Calculated properties

We ran v2-sregTM on rhombohedral Cr1 O3 W1 in R3̄c (remark: another spin order may be lower) and found that its M_tot per f.u. is 4.28 Bohr magnetons.

We ran DFT-r2SCAN on trigonal Al2 Ca1 Ge2 in P3̄m1 and found that its net magnetisation is 0.00 μB per formula unit.

We ran DFT-r2SCAN on cubic Au1 Bi1 Na1 in F4̄3m and found that its magnetic moment is 0.00 μB per formula unit.

When WZ indium arsenide is calculated with r2SCAN+rVV10, the magnetic moment per formula unit is 0.00 μB.

When trigonal Al1 Co8 Nb1 Ta2 in P3m1 is calculated with DFT-PBE (remark: another spin order may be lower), the net moment per formula unit is 2.95 μB.

When monoclinic Ag1 P1 S3 in C2/m is calculated with r2SCAN+D4, the total spin moment is 0.00 μB per formula unit.

We ran DFT-HSE06 on Zn5Mn2Sb in I4mm (remark: not the ground state) and found that its magnetic moment is 0.02 μB/formula unit.

When chalcopyrite silver gallium sulfide is calculated with HSE06+D3, the magnetic moment is 0.00 μB/formula unit.

When CoS2 in Pa-3 is calculated with LAK, the total spin moment per formula unit is 1.00 μB.

We ran DFT-PBEsol on cubic In2 Pd1 Pt1 in Fm3̄m and found that its M_tot per f.u. is 0.00 Bohr magnetons.

We ran DFT-r2SCAN on tetragonal Ba1 Ga1 Mg3 in I4mm and found that its total magnetic moment per formula unit is 0.00 μB.

When trigonal C1 Co3 Pd3 in P31m is calculated with DFT-r2SCAN (remark: the magnetic order is undecided), the total spin moment per formula unit is 5.5 μB.

We ran DFT-HSE06 on monoclinic F1 Mo1 O4 Sm1 in P2₁/c (remark: 4f moments left out) and found that its total spin moment is 0.00 μB/formula unit.

When V5Si3B in P63/mcm is calculated with DFT-r2SCAN, the total magnetic moment is 0.00 μB/formula unit.

When rutile HfO2 in P42/mnm is calculated with PBE0, the net magnetisation is 0.00 μB per formula unit.

We ran r2SCAN+rVV10 on rhombohedral Br3 In1 Sn1 in R3c and found that its total spin moment is 0.00 μB per formula unit.

When trigonal Li3 Pr1 Sb2 in P3̄m1 is calculated with DFT-HSE06 (remark: other calculations of this phase find no net moment), the net magnetic moment is 2.10 μB per formula unit.

When MnPt3O6 in Cmmm is calculated with r2SCAN+rVV10 (remark: not the ground state), the magnetic moment per formula unit is 5.00 μB.

We ran r2SCAN+rVV10 on rhombohedral Ag1 Bi2 K5 in R3̄m and found that its total spin moment is 0.00 μB per formula unit.

We ran r2SCAN+rVV10 on orthorhombic I9 In4 K3 Na2 in Immm and found that its magnetic moment per formula unit is 0.00 μB.

We ran PBEsol+U on orthorhombic Fe1 O6 Pb2 Ta1 in Pmna (remark: not the ground state) and found that its total spin moment per formula unit is 5.00 μB.

When orthorhombic Al1 Co2 Li1 O4 in Pmn2₁ is calculated with r2SCAN+U, the total magnetic moment is 0.00 μB/formula unit.

When tetragonal In2 Te1 in I4/mmm is calculated with r2SCAN+rVV10, the net magnetisation is 0.00 μB per formula unit.

When monoclinic Ac4 Se1 Te5 in P2₁/m is calculated with r2SCAN+rVV10, the net moment is 0.00 μB/formula unit.

We ran r2SCAN+rVV10 on tetragonal Fe1 N1 Na1 in P4/nmm and found that its M_tot per f.u. is 0.00 Bohr magnetons.

When monoclinic Co1 Cs2 F6 Na1 in C2/m is calculated with r2SCAN+U, the magnetic moment is 4.0 μB per formula unit.

We ran SCAN on Mn4CoAl5 in P4/mmm (remark: other calculations of this phase find no net moment) and found that its magnetic moment per formula unit is 10.53 μB.

We ran DFT-r2SCAN on orthorhombic Ge1 Hf2 Ir1 in Pmn2₁ and found that its magnetic moment is 0.00 μB/formula unit.

When BaSrMnS3 in Pnma is calculated with r2SCAN+rVV10, the magnetic moment is 0.00 μB per formula unit.

We ran DFT-PBEsol on cubic Ge6 Mg4 Rh7 in Im3̄m and found that its net magnetic moment is 0.00 μB per formula unit.

We ran DFT-r2SCAN on monoclinic Li2 Na2 Pa1 Se4 in C2/m and found that its M_tot per f.u. is 1.00 Bohr magnetons.

When hexagonal B2 Co3 Mg1 in P6₄22 is calculated with DFT-r2SCAN, the total magnetic moment per formula unit is 0.00 μB.